{"compound": "orthorhombic NdSeTe2", "space_group": "Cmcm, #63", "method": "r2SCAN+rVV10", "G [GPa]": 27.2, "Young's modulus E [GPa]": 68.9, "Poisson's ratio ν": 0.27, "density ρ [g/cm^3]": 6.84, "hydrostatic bulk modulus [GPa]": 43.3, "universal elastic anisotropy (A_U)": 2.2}